Calculated properties

With r2SCAN, we obtain for tetragonal BaLa2PdO5 in No. 127 a bulk modulus B_0 of 123 GPa. With r2SCAN, we obtain for tetragonal SrGa4(101) in No. 139 (top layer half a plane of Sr, then Ga) a work function Φ of 2.99 eV.